Computed values

formula; space group; case; theory; result
Sr3Al2S6; I4/mmm; -; PBEsol; frequency of the lowest Γ-point optical mode (negative values denote imaginary frequencies) 49.34 cm⁻¹
cubic double perovskite TaBiBa2O6; -; -; r²SCAN; frequency of the lowest Γ-point optical mode (negative values denote imaginary frequencies) -127.2 cm⁻¹
Hf2SSeTe2; Imm2; -; MACE-MPA-0 (machine-learned potential); frequency of the lowest Γ-point optical mode (negative values denote imaginary frequencies) 48.47 cm⁻¹
silver gallium aluminum sulfide (AgGa4AlS8); P-42m; with the lattice vectors of AgGa4AlSe8; r²SCAN; frequency of the lowest Γ-point optical mode (negative values denote imaginary frequencies) 39.89 cm⁻¹
ordered Mg0.25Cd0.75Te; P3m1; ε = +2% along [1-100], all other strain components zero; MACE-MPA-0 (machine-learned potential); frequency of the lowest Γ-point optical mode (negative values denote imaginary frequencies) 24.45 cm⁻¹
Sr3CoO6; C2/m; -; SevenNet-0 (machine-learned potential); frequency of the lowest Γ-point optical mode (negative values denote imaginary frequencies) 45.93 cm⁻¹
CuAsS; P-3m1; -; r²SCAN; frequency of the lowest Γ-point optical mode (negative values denote imaginary frequencies) 56.71 cm⁻¹
InGa3PBi3; Pmm2; -; PBEsol; frequency of the lowest Γ-point optical mode (negative values denote imaginary frequencies) 17.92 cm⁻¹
zinc niobium fluoride (ZnNbF6); P312; at p = 20 GPa; SevenNet-l3i5 (machine-learned potential); frequency of the lowest Γ-point optical mode (negative values denote imaginary frequencies) 63.28 cm⁻¹
WTiGeSi3; P4mm; -; PET-OMAD-S (machine-learned potential); frequency of the lowest Γ-point optical mode (negative values denote imaginary frequencies) 161.2 cm⁻¹
Rb2CdF2Cl2; I4/mmm; -; B3LYP+SOC; frequency of the lowest Γ-point optical mode (negative values denote imaginary frequencies) 51.62 cm⁻¹
magnesium zirconium selenide (MgZrSe2); P63/mmc; -; SOGGA11; frequency of the lowest Γ-point optical mode (negative values denote imaginary frequencies) 64.33 cm⁻¹
La3As2Te; Immm; -; SevenNet-0 (machine-learned potential); frequency of the lowest Γ-point optical mode (negative values denote imaginary frequencies) 57.33 cm⁻¹
SnCa2Se2S; Imm2; -; MACE-MPA-0 (machine-learned potential); frequency of the lowest Γ-point optical mode (negative values denote imaginary frequencies) 33.90 cm⁻¹
Zr4AgAl3; Pmmm; -; PBEsol; "frequency of the lowest Γ-point optical mode (negative values denote imaginary frequencies) 75.50 cm⁻¹; dimensionless electron–phonon coupling λ_el-ph 0.462; average distance an electron travels between collisions at 300 K 4.284 nm"
Ba2SrWO6; Fm-3m; -; r²SCAN; "frequency of the lowest Γ-point optical mode (negative values denote imaginary frequencies) -137.1 cm⁻¹; average high-frequency dielectric constant 4.095; directionally averaged long-wavelength refractive index 2.023; optical birefringence (extraordinary minus ordinary) 0.000"
Al2AsSb; P-4m2; +2.4% biaxial strain in the (001) plane; r²SCAN; "frequency of the lowest Γ-point optical mode (negative values denote imaginary frequencies) 88.92 cm⁻¹; orientation-averaged phonon thermal conductivity at 300 K 50.66 W/m·K; lattice thermal conductivity perpendicular to the c axis at 300 K 54.54 W/m·K; κ_ph ∥ c at 300 K 42.90 W/m·K; isotopically pure lattice thermal conductivity κ_pure at 300 K, averaged over x, y and z 52.46 W/m·K"
Au2AgTeSe3I; Cm; uniaxially strained by +1.5% along [001]; r²SCAN; frequency of the lowest Γ-point optical mode (negative values denote imaginary frequencies) 20.25 cm⁻¹
Pb2ZnSeS2; C2/c; -; PBEsol; frequency of the lowest Γ-point optical mode (negative values denote imaginary frequencies) -121.9 cm⁻¹
gallium aluminum nitride (GaAl2N3); Immm; uniaxially strained by -0.8% along [010]; PBEsol; "frequency of the lowest Γ-point optical mode (negative values denote imaginary frequencies) 188.2 cm⁻¹; orientation-averaged phonon thermal conductivity at 300 K 26.25 W/m·K; isotopically pure lattice thermal conductivity κ_pure at 300 K, averaged over x, y and z 26.43 W/m·K"
Ga2TeS; P63mc; +1.6% biaxial strain in the (0001) plane; MACE-MPA-0+D3(BJ) (machine-learned potential); frequency of the lowest Γ-point optical mode (negative values denote imaginary frequencies) 21.80 cm⁻¹
AlGa2NAs2; I-4m2; at p = 5 GPa; SOGGA11; frequency of the lowest Γ-point optical mode (negative values denote imaginary frequencies) 45.80 cm⁻¹
Ti3Hf3GeSi2; P-62m; -; PBEsol; frequency of the lowest Γ-point optical mode (negative values denote imaginary frequencies) 115.5 cm⁻¹
2H-YCuO2; P63/mmc; -1.6% uniaxial strain along [0001]; r2SCAN+D3(BJ)-ATM; "frequency of the lowest Γ-point optical mode (negative values denote imaginary frequencies) 30.08 cm⁻¹; average high-frequency dielectric constant 4.678; directionally averaged long-wavelength refractive index 2.163; optical birefringence (extraordinary minus ordinary) -0.171"